Calculated properties

* Ca5Sn2 (Ibam): r2SCAN E_hull 58 meV/atom, E_coh per atom 3.02 eV/atom, DOS at E_F 0.05 per eV per atom, unenhanced Sommerfeld coefficient γ 0.91 mJ/(mol K²), ρ 3.23 g/cc, formation enthalpy with spin-orbit coupling -0.599 eV/atom
* K2CaAtO6 (Fm-3m): r2SCAN E_hull 74 meV/atom, DOS at E_F 0.54 per eV per atom, unenhanced Sommerfeld coefficient γ 12.6 mJ/(mol K²), ρ 4.53 g/cc, formation enthalpy with spin-orbit coupling -1.270 eV/atom
* CaZr4Se8 (R-3m, No. 166): r2SCAN+rVV10 E_hull 7 meV/atom, E_coh per atom 5.37 eV/atom, DOS at E_F 0.35 per eV per atom, unenhanced Sommerfeld coefficient γ 10.8 mJ/(mol K²), ρ 5.12 g/cc
* La3NiGe3 (C2/m, No. 12): r2SCAN E_hull 55 meV/atom, E_coh per atom 4.85 eV/atom, DOS at E_F 0.50 per eV per atom, unenhanced Sommerfeld coefficient γ 8.19 mJ/(mol K²), ρ 6.81 g/cc
* ScTi2Fe9 (R-3m, No. 166): r2SCAN E_hull 34 meV/atom, E_coh per atom 4.74 eV/atom, DOS at E_F 0.40 per eV per atom, unenhanced Sommerfeld coefficient γ 11.3 mJ/(mol K²), ρ 6.60 g/cc
* HfTi4Ni (P4/mmm, No. 123): r2SCAN E_hull 83 meV/atom, E_coh per atom 5.04 eV/atom, DOS at E_F 1.05 per eV per atom, unenhanced Sommerfeld coefficient γ 14.82 mJ/(mol K²), ρ 7.10 g/cc, formation enthalpy with spin-orbit coupling -0.086 eV/atom
* WPd2Cu (R3m): r2SCAN E_hull 132 meV/atom, E_coh per atom 4.98 eV/atom, DOS at E_F 0.80 per eV per atom, unenhanced Sommerfeld coefficient γ 7.48 mJ/(mol K²), ρ 13.26 g/cc, formation enthalpy with spin-orbit coupling 0.044 eV/atom
* MgTiCoRh (F-43m): r2SCAN E_hull 74 meV/atom, E_coh per atom 4.60 eV/atom, DOS at E_F 0.35 per eV per atom, unenhanced Sommerfeld coefficient γ 3.24 mJ/(mol K²), ρ 7.01 g/cc